1. FeB-type HfSi (Pnma, #62): MACE-MPA-0 (machine-learned potential) unit-cell volume 136.2 Å³, number of formula units Z 4, volume per atom 17.02 Å³